compound & space group & functional & volume [A^3/atom] \\
\hline
Pt5TlSb & P4/mmm & DFT-r2SCAN & 18 \\
Sr2ThS3 & C2/m & DFT-PBEsol & 25 \\
MnAl2Te4 & I-4 & DFT-r2SCAN & 32 \\
Ga2NP & Pmc21 & WC & 15 \\